DFT results

Calculations on Rb2Pd(NO2)2Cl2 in Cmce with DFT (r2SCAN) yield a bulk modulus divided by modulus of rigidity of 1.93, a longitudinal sound velocity of 2.90 km s⁻¹, a transverse elastic wave velocity vt of 1.61 km s⁻¹, an average sound velocity of 1.79 km s⁻¹, a Debye temp. of 195 K and a minimum lattice thermal conductivity of 0.46 W/(m K).
With DFT (r2SCAN), we obtain for Ba4Mg3Ag2 in C2/m, no. 12 (remark: metallic, and in good metals electrons carry most of the heat) a bulk modulus divided by modulus of rigidity of 2.13, a longitudinal sound velocity of 2.53 km s⁻¹, a transverse elastic wave velocity vt of 1.36 km s⁻¹, an average sound velocity of 1.52 km s⁻¹, a Debye temp. of 135 K and a minimum lattice thermal conductivity of 0.26 W/(m K).
With r²SCAN+rVV10, we obtain for Ba2InGa2Sb4 in C2/m, no. 12 (remark: metallic, and in good metals electrons carry most of the heat) a bulk modulus divided by modulus of rigidity of 1.76, a longitudinal sound velocity of 3.29 km s⁻¹, a transverse elastic wave velocity vt of 1.87 km s⁻¹, an average sound velocity of 2.08 km s⁻¹, a Debye temp. of 197 K and a minimum lattice thermal conductivity of 0.40 W/(m K).
With r²SCAN+U, we obtain for CuNiP2O7 in C2, no. 5 a bulk modulus divided by modulus of rigidity of 2.28, a longitudinal sound velocity of 7.07 km s⁻¹, a transverse elastic wave velocity vt of 3.72 km s⁻¹, an average sound velocity of 4.16 km s⁻¹, a Debye temp. of 563 K and a minimum lattice thermal conductivity of 1.7 W/(m K).